Simulation summary

Compound, Symmetry, Functional, Remark, Result
Pb7Cl2F12, P-6, r2SCAN meta-GGA, has imaginary modes, most imaginary phonon frequency -41 cm-1; highest phonon frequency 361 cm-1
Prussian blue analogue CsMnCr(CN)6, -, r2SCAN meta-GGA, has imaginary modes, most imaginary phonon frequency -31 cm-1; highest phonon frequency 2202 cm-1
Ba3FeNb2O9, C2/m, r2SCAN+U, has imaginary modes, most imaginary phonon frequency -421 cm-1; highest phonon frequency 793 cm-1; highest longitudinal phonon frequency at gamma 785 cm-1
Sr2SnTe2S2, P21/m, r2SCAN+rVV10, has imaginary modes, most imaginary phonon frequency -20 cm-1; highest phonon frequency 361 cm-1; highest longitudinal phonon frequency at gamma 360 cm-1
InSbSe3, Cmc21, r2SCAN+rVV10, has imaginary modes, most imaginary phonon frequency -11 cm-1; highest phonon frequency 225 cm-1
β-copper pyrophosphate, -, r2SCAN meta-GGA, has imaginary modes, most imaginary phonon frequency -56 cm-1; highest phonon frequency 1223 cm-1; highest longitudinal phonon frequency at gamma 1223 cm-1
calcium metatantalate (CaTa2O6), Pm-3, r2SCAN meta-GGA, has imaginary modes, most imaginary phonon frequency -87 cm-1; highest phonon frequency 963 cm-1